Computed values

formula  space group  theory  result
Ba2WPN5  Pnma  DFT-r2SCAN  conventional cell volume (Z = 4) 652.3 Å³
Mg₃ZnS₄  #186  r2SCANh  unit-cell volume 350.1 Å³; number of formula units Z 2
TaNbCuAl₃  #160  vdW-DF3-opt2  conventional cell volume (hexagonal axes, 18 atoms) 268.4 Å³
CaCdC₄N₄S₄  #5  DFT-PBEsol  unit-cell volume (Z = 2) 538.3 Å³; volume per atom 19.23 Å³